DFT results

[r2SCAN+D3(BJ)] ReWS4 (P-6m2): conventional cell volume = 108.2 Å³, number of atoms in the cell = 6
[r2SCAN+D3(BJ)] VSe2 (R-3m): unit cell volume (hexagonal axes, 9 atoms) = 186.7 Å³
[r2SCAN+U] Pu2TlCs3Cl9 (C2/m): unit cell volume = 1111 Å³, number of atoms in the cell = 30
[mBEEF] Al8Ir (I4/mmm): unit-cell volume (Z = 2) = 271.5 Å³